Computed values

Q: What does r2SCAN give for Pu₃FeRb₂O₁₂ (C2/m)?
A: The electron density of states mass is 6.6 m_e, the effective density of conduction states at 300 K is 4.3e+20 per cm³, the distance to the next conduction band of its spin is 0.00 eV, the distance to the conduction bottom of the other spin is 0.18 eV, the hole mass is 5.5 m_e and the hole density of states mass is 6.6 m_e.

Q: What does r2SCAN give for AlInCaF₆ (P312)?
A: The electron density of states mass is 2.1 m_e, the effective density of conduction states at 300 K is 7.5e+19 per cm³, the distance to the next conduction band is 1.07 eV, the hole mass is 2.2 m_e, the hole density of states mass is 3.2 m_e and the effective density of valence states at 300 K is 1.4e+20 per cm³.

Q: What does r²SCAN+rVV10 give for ZrSe₂ (P6̄m2)?
A: The electron density of states mass is 6.5 m_e, the effective density of conduction states at 300 K is 4.1e+20 per cm³, the distance to the next conduction band is 0.04 eV, the hole mass is 0.44 m_e, the hole density of states mass is 2.0 m_e and the effective density of valence states at 300 K is 7.1e+19 per cm³.

Q: What does r2SCAN give for PuYLi₂O₆ (R3̄)?
A: The electron density of states mass is 15 m_e, the effective density of conduction states at 300 K is 1.5e+21 per cm³, the distance to the next conduction band of its spin is 0.00 eV, the hole mass is 5.7 m_e, the hole density of states mass is 15 m_e and the effective density of valence states at 300 K is 1.5e+21 per cm³.

Task: estimate the r²SCAN+rVV10 result for C₂₁H₂₁ClSn (R3).
Answer: electron density of states mass 6.6 m_e, effective density of conduction states at 300 K 4.3e+20 per cm³, distance to the next conduction band 0.24 eV, hole mass 5.2 m_e, hole density of states mass 7.8 m_e and effective density of valence states at 300 K 5.4e+20 per cm³

Q: What does r²SCAN+rVV10 give for Sr4BiPI2 (P2/m)?
A: The electron density of states mass is 0.82 m_e, the effective density of conduction states at 300 K is 1.9e+19 per cm³, the distance to the next conduction band is 0.01 eV, the hole mass is 0.80 m_e, the hole density of states mass is 1.8 m_e and the effective density of valence states at 300 K is 5.9e+19 per cm³.

Q: What does r²SCAN+U give for MgMnO2 (R-3m)?
A: The electron density of states mass is 0.34 m_e, the effective density of conduction states at 300 K is 5.1e+18 per cm³, the distance to the next conduction band of its spin is 1.37 eV, the hole mass is 2.4 m_e, the hole density of states mass is 4.3 m_e and the effective density of valence states at 300 K is 2.2e+20 per cm³.

Task: estimate the r²SCAN+rVV10 result for Tl₃ICl₂ (Immm).
Answer: electron density of states mass 0.84 m_e, effective density of conduction states at 300 K 1.9e+19 per cm³, distance to the next conduction band 0.99 eV, hole mass 0.42 m_e, hole density of states mass 0.87 m_e and effective density of valence states at 300 K 2e+19 per cm³

Task: estimate the r2SCAN result for MnBeTlS₃ (Cmcm).
Answer: electron density of states mass 3.9 m_e, effective density of conduction states at 300 K 1.9e+20 per cm³, distance to the next conduction band of its spin 0.00 eV, hole mass 1.4 m_e, hole density of states mass 4.8 m_e and effective density of valence states at 300 K 2.6e+20 per cm³

Q: What does r²SCAN+U give for GaVMoO6 (P42nm)?
A: The electron density of states mass is 4.5 m_e, the effective density of conduction states at 300 K is 2.4e+20 per cm³, the distance to the next conduction band of its spin is 0.00 eV, the hole mass is 9.3 m_e, the hole density of states mass is 13 m_e and the effective density of valence states at 300 K is 1.2e+21 per cm³.

Task: estimate the r²SCAN+U result for Sr₂NiP₂O₈ (P2₁/c).
Answer: electron density of states mass 15 m_e, effective density of conduction states at 300 K 1.4e+21 per cm³, distance to the next conduction band of its spin 0.00 eV, distance to the conduction bottom of the other spin 0.24 eV, hole mass 8.6 m_e and hole density of states mass 5.5 m_e

Task: estimate the r²SCAN+rVV10 result for C₁₁H₁₄O₃S₂ (P2₁).
Answer: electron density of states mass 11 m_e, effective density of conduction states at 300 K 9.6e+20 per cm³, distance to the next conduction band 0.00 eV, hole mass 4.2 m_e, hole density of states mass 4.7 m_e and effective density of valence states at 300 K 2.6e+20 per cm³

Task: estimate the r2SCAN result for Al₄CaO₇ (Pmn2₁).
Answer: electron density of states mass 0.46 m_e, effective density of conduction states at 300 K 7.8e+18 per cm³, distance to the next conduction band 0.94 eV, hole mass 5.7 m_e, hole density of states mass 7.3 m_e and effective density of valence states at 300 K 5e+20 per cm³

Q: What does r2SCAN give for SnMgO₃ (Pnma)?
A: The electron density of states mass is 0.31 m_e, the effective density of conduction states at 300 K is 4.4e+18 per cm³, the distance to the next conduction band is 2.61 eV, the hole mass is 3.9 m_e, the hole density of states mass is 12 m_e and the effective density of valence states at 300 K is 1.1e+21 per cm³.

Q: What does r2SCAN give for Bi₂GdO₄Cl (P4/mmm)?
A: The electron density of states mass is 0.31 m_e, the effective density of conduction states at 300 K is 4.2e+18 per cm³, the distance to the next conduction band of its spin is 2.27 eV, the hole mass is 1.2 m_e, the hole density of states mass is 2.6 m_e and the effective density of valence states at 300 K is 1.1e+20 per cm³.

Task: estimate the r²SCAN+rVV10 result for Al₂BaSe₂S₂ (Cccm).
Answer: electron density of states mass 0.77 m_e, effective density of conduction states at 300 K 1.7e+19 per cm³, distance to the next conduction band 0.26 eV, hole mass 0.93 m_e, hole density of states mass 2.0 m_e and effective density of valence states at 300 K 7e+19 per cm³

Q: What does r²SCAN+rVV10 give for Pb₂RaS₃ (Immm)?
A: The electron density of states mass is 1.1 m_e, the effective density of conduction states at 300 K is 3e+19 per cm³, the distance to the next conduction band is 0.03 eV, the hole mass is 0.45 m_e, the hole density of states mass is 0.72 m_e and the effective density of valence states at 300 K is 1.5e+19 per cm³.

Q: What does r²SCAN+rVV10 give for Rb₆HCl₂F₃ (C2/m)?
A: The electron density of states mass is 1.9 m_e, the effective density of conduction states at 300 K is 6.4e+19 per cm³, the distance to the next conduction band is 0.52 eV, the hole mass is 8.4 m_e, the hole density of states mass is 10 m_e and the effective density of valence states at 300 K is 8.3e+20 per cm³.

Task: estimate the r²SCAN+rVV10 result for InSiS3 (P-31m).
Answer: electron density of states mass 0.23 m_e, effective density of conduction states at 300 K 2.8e+18 per cm³, distance to the next conduction band 0.73 eV, hole mass 1.3 m_e, hole density of states mass 3.7 m_e and effective density of valence states at 300 K 1.8e+20 per cm³

Q: What does r²SCAN+rVV10 give for PuCs₃S₃ (P1̄)?
A: The electron density of states mass is 19 m_e, the effective density of conduction states at 300 K is 2e+21 per cm³, the distance to the next conduction band of its spin is 0.04 eV, the hole density of states mass is 20 m_e, the effective density of valence states at 300 K is 2.3e+21 per cm³ and the distance to the next valence band of its spin is 0.01 eV.

Task: estimate the r²SCAN+U result for RhCoY₂O₆ (P2₁/c).
Answer: electron density of states mass 4.6 m_e, effective density of conduction states at 300 K 2.5e+20 per cm³, distance to the next conduction band 0.00 eV, hole mass 3.7 m_e, hole density of states mass 8.5 m_e and effective density of valence states at 300 K 6.2e+20 per cm³

Q: What does r²SCAN+U give for V₂GaO₆ (P4₂nm)?
A: The electron density of states mass is 11 m_e, the effective density of conduction states at 300 K is 8.5e+20 per cm³, the distance to the next conduction band of its spin is 0.00 eV, the hole mass is 20 m_e, the hole density of states mass is 23 m_e and the effective density of valence states at 300 K is 2.7e+21 per cm³.

Task: estimate the r2SCAN result for Sn6SiO8 (F-43m).
Answer: electron density of states mass 1.2 m_e, effective density of conduction states at 300 K 3.4e+19 per cm³, distance to the next conduction band 1.19 eV, hole mass 1.5 m_e, hole density of states mass 5.7 m_e and effective density of valence states at 300 K 3.4e+20 per cm³

Task: estimate the r²SCAN+U+rVV10 result for NiK₂Cl₅ (I4mm).
Answer: electron density of states mass 3.3 m_e, effective density of conduction states at 300 K 1.5e+20 per cm³, distance to the next conduction band of its spin 4.99 eV, distance to the conduction bottom of the other spin 1.47 eV, hole mass 1.6 m_e and hole density of states mass 4.8 m_e